BaSrNI (space group R-3m)
functional: r²SCAN+rVV10 shifted to the HSE06 gap
calculated onset above band gap: 0.19 eV
onset of direct absorption at 10 per μm: 3.21 eV
direct absorption at 589 nm: 0.00 per μm
efficiency of an ideal solar cell 0.5 μm thick by direct absorption: 11.1 %

proustite (Ag3AsS3)
functional: r²SCAN shifted to the HSE06 gap
calculated onset above band gap: 0.67 eV
onset of direct absorption at 10 per μm: 3.01 eV
direct absorption at 589 nm: 0.00 per μm
efficiency of an ideal solar cell 0.5 μm thick by direct absorption: 7.4 %

monoclinic iron indium bromide (Fe2InBr8) (space group Cm)
functional: r²SCAN+U+rVV10 shifted to the HSE06 gap
calculated onset above band gap: 0.23 eV
direct absorption at 589 nm: 5.5 per μm
efficiency of an ideal solar cell 0.5 μm thick by direct absorption: 24.0 %

monoclinic potassium zinc uranium nitride (KZnUN3) (space group P2_1/m)
functional: r²SCAN shifted to the HSE06 gap
calculated onset above band gap: 0.33 eV
onset of direct absorption at 10 per μm: 3.12 eV
direct absorption at 589 nm: 0.00 per μm
efficiency of an ideal solar cell 0.5 μm thick by direct absorption: 8.6 %